DFT results

When Ga2MoO4(SeO3)2 (Pnma, #62) is calculated with r2SCAN, the splitting of the top two valence bands is 0.00 eV.